Computed values

We ran r²SCAN+rVV10 on Pa2VO6 (space group #15) and found that its mean voltage with Li down to 0.05 V is 0.32 V, its capacity for Li down to 0.05 V is 528 mAh/g and its change of volume with Li down to 0.05 V is 84 %.